DFT results

Ta2Mn3Fe (P6_3/mmc, no. 194) / r2SCAN / cell volume V 163.0 Å³ / number of atoms in the cell 12 / volume per atom 13.58 Å³
SnSi3 (Cm) / GFN1-xTB (tight binding) / unit-cell volume 385.3 Å³ / number of formula units Z 4 / volume per atom 24.08 Å³
C2F6Hg2O6S2 (P-1) / r2SCAN+D3(BJ) / cell volume V 260.9 Å³ / number of formula units Z 1 / volume per atom 14.49 Å³
BaSe3 (P-421m) / r2SCAN / cell volume 231.8 Å³ / number of formula units Z 2 / volume per atom 28.97 Å³
CaYPt2 (Amm2, no. 38) / r2SCAN / cell volume V 179.1 Å³ / number of formula units Z 2
GeS (Cmcm, no. 63) / r2SCAN+rVV10 / volume of the unit cell (8 atoms) 191.5 Å³
EuZnIn (Imm2, no. 44) / PBEsol / unit cell volume (Z = 4) 285.7 Å³
Nb4Pt (R-3m, no. 166) / PBEsol / cell volume (hexagonal axes) 253.9 Å³ / number of formula units Z 3 / volume per atom 16.93 Å³
LiInAs (P-3m1, no. 164) / PBEsol+D3(BJ) / unit-cell volume 129.7 Å³ / number of atoms in the cell 6
HfZr4Se10 (R-3m, no. 166) / PBEsol / conventional cell volume (hexagonal axes) 951.7 Å³ / number of atoms in the cell 45 / volume per atom 21.15 Å³
ZrTi3V8N4 (I4mm, no. 107) / r2SCAN / volume of the conventional unit cell (32 atoms) 386.1 Å³
La2Ni2SiAs (P-6m2, no. 187) / r2SCAN / unit cell volume (Z = 1) 123.7 Å³
tetragonal scheelite BiVO4 / r2SCAN / unit cell volume (Z = 4) 305.8 Å³
SnGeVO6 (P4_2nm, no. 102) / r2SCAN+U / volume of the unit cell (18 atoms) 186.5 Å³
Li6H2ClF3 (Cm) / SevenNet-0 (machine-learned potential) (remark: doubtful: it relaxed to a cell whose proportions differ from the given one's by over 8%) / cell volume V 246.1 Å³ / number of formula units Z 2
SrGeSF (R-3m, no. 166) / r2SCAN / cell volume V (hexagonal axes) 540.0 Å³ / number of formula units Z 6 / volume per atom 22.50 Å³
Cd4HgSSe4 (R3m, no. 160) / PET-OMat-S (machine-learned potential) / unit-cell volume (hexagonal axes, 30 atoms) 879.1 Å³ / volume per atom 29.30 Å³
Ag2Zn8Ga (C2/m) / r2SCAN / unit cell volume 333.6 Å³ / number of formula units Z 2 / volume per atom 15.16 Å³
Rb2Cu2PaTe4 (C2/m, no. 12) / r2SCAN+rVV10 / conventional cell volume 566.5 Å³ / number of formula units Z 2
Na2ClBr (R-3m, no. 166) / LDA / unit cell volume (hexagonal axes) 267.3 Å³ / number of formula units Z 3
K13Fe4O17 (I-4, no. 82) / r2SCAN+U / volume of the unit cell (Z = 2) 1302 Å³
NiTa2O6 (C2/m) / HSE06 / unit-cell volume 218.6 Å³ / number of atoms in the cell 18
SrPbPBr (Pmm2, no. 25) / LDA / unit-cell volume (4 atoms) 152.3 Å³
MgCd2S3 (P3m1) / CAM-B3LYP / unit cell volume 295.4 Å³ / number of formula units Z 2 / volume per atom 24.62 Å³